First-principles data

strontium magnesium nitride (SrMg2N2) in P-3m1, #164 (-0.75% uniaxial strain along [1-100]) was studied in GGA-PBEsol, where its computed min. direct gap equals 1.844 eV.

Ag12Au6Al in R-3 was studied in r²SCAN, where its shortest Au–Al distance equals 2.70 Å, its shortest Ag–Au distance equals 2.80 Å and its shortest Ag–Ag bond length equals 2.81 Å.

Within r²SCAN+rVV10, Cu(100) covered by PbZrO3(001) (distorted by relaxation) (remark: an idealized interface; this method failed its lab check) is found to have an inverse interface capacitance 1/Ci (ions frozen) of -1.2 m²/F and an additional equivalent oxide thickness (EOT) with clamped ions of -0.4 Å.

cadmoselite (cadmium selenide) was studied in r²SCAN, where its lattice parameter a equals 4.340 Å and its c lattice constant equals 7.078 Å. In the lab, it shows a = 4.299, c = 7.015 Å (300 K).

Within r²SCAN+rVV10 shifted to the HSE06 gap, Cs3Ho2ScTe6 in C2/m is found to have an index of refraction at 589 nm for light polarized perpendicular to the ab-plane of 2.65, a refractive index for 589 nm light polarised parallel to the b-axis of 2.91 and a refractive index along the a axis at 589 nm of 2.91.

Within r²SCAN, Bi3Te4 in R-3m is found to have a Fermi velocity (RMS average) of 7.06 10⁵ m/s, a ħω_p,a of 4.73 eV, an ωp (E ∥ b) of 4.73 eV and a plasma frequency along the c axis of 3.07 eV.

Within r²SCAN+rVV10, C17H11Br2NO2 in P-1, #2 is found to have an electric field gradient (EFG) Vzz at nitrogen nuclei of -7.47 ×10²¹ V/m², an EFG asymmetry (N) of 0.08, a N quadrupolar coupling magnitude of 3.69 MHz and a highest NQR transition frequency for N of 2.85 MHz.

Within r²SCAN+rVV10, Sb16Se50Te34 glass (remark: a learned potential made the glass) is found to have a vibrational specific heat (harmonic, T = 100 K) of 0.194 J/g·K, a vibrational specific heat (harmonic, T = 150 K) of 0.218 J/g·K, a vibrational specific heat (harmonic, T = 200 K) of 0.228 J/g·K, a vibrational specific heat (harmonic, T = 250 K) of 0.234 J/g·K, a vibrational specific heat (harmonic, T = 300 K) of 0.236 J/g·K and a vibrational specific heat (harmonic, T = 400 K) of 0.240 J/g·K.

β-germanium disulfide (at 300 K) was studied in r²SCAN+rVV10, where its cutoff frequency for 50% of the phonon heat transport in 100 nm grains equals 44 1/cm and its cutoff frequency for 90% of the phonon heat transport in 100 nm grains equals 199 1/cm.

Within r²SCAN+rVV10, Ag5BiSeS3 in P2_1, #4 is found to have a cell volume per atom of 20.7 Å^3/atom.

Within HSE06+D3(BJ), a sheet of InGa5Te4S2 in Cm, #8 (1 layer) is found to have a computed band gap of 2.29 eV.

A missing hydrogen atom (VH) in C32H22F10N2O6 in P-1, #2 (site 2i at 0.26 0.74 0.36) was studied in r²SCAN+rVV10 with HSE06 band edges (remark: further charges may be stable), where its number of unpaired electrons in the +1 charge state equals 0.00 and its number of unpaired electrons in the 0 charge state equals 1.

silicon carbide in P3m1, #156 (+1.5% shear strain between [11-20] and [0001]) was studied in mBJ, where its onset energy of strong light absorption (abs. coeff. 10/μm) equals 5.569 eV, its reflectance (589 nm) equals 18.64 %, its real refractive index (589 nm) equals 2.520, its absorption index k at 589 nm equals 0.000, its real refractive index (193 nm) equals 3.817 and its absorption index k at 193 nm equals 0.722. Experiment gives unstrained SiC (hexagonal, P63mc) a refractive index of 2.63 (300 K).

platinum iridium telluride (PtIrTe6) in R-3, #148 was studied in r²SCAN+rVV10, where its CIELAB lightness equals 83, its a* equals -2, its CIE 1976 b* coordinate equals 2 and its C* equals 3.

Within EAM (force field), NiCuAl2 in I-4m2 (remark: doubtful: it relaxed to a cell whose proportions differ from the given one's by over 8%) is found to have a lowest zone-centre optic mode frequency (negative when imaginary) of 141.4 1/cm.

molybdenum palladium silicide (Mo4PdSi5) in P4/mmm, #123 (on the lattice of Ru4PdSi5) was studied in r²SCAN, where its mean nearest-neighbour distance equals 2.530 Å and its mean distance between the molybdenum site and the 8 closest atoms equals 2.538 Å.